First-principles data

LiMnI<sub>4</sub> (No. 10)
functional: LDA
net moment: 4.00 μB/formula unit

La<sub>5</sub>Ge<sub>3</sub> (No. 193)
functional: PBEsol
net moment: 0.00 μB/formula unit

Ni<sub>3</sub>Pt<sub>13</sub> (No. 38)
functional: r2SCAN
net moment: 6.86 μB/formula unit

Nd<sub>3</sub>Zn<sub>4</sub>Si<sub>4</sub> (No. 71)
functional: r2SCAN
remark: 4f moments left out
net moment: 0.00 μB/formula unit

Co<sub>4</sub>Al<sub>3</sub>Ge (No. 47)
functional: LDA
net moment: 0.00 μB/formula unit

tin monotelluride (SnTe) (No. 62)
functional: r2SCAN+rVV10
net moment: 0.00 μB/formula unit

Ti<sub>2</sub>NbVS<sub>8</sub> (No. 47)
functional: PBE
remark: another spin order may be lower
net moment: 1.13 μB/formula unit

YCoAl4 (Pmma)
functional: r2SCAN
net moment: 0.00 μB/formula unit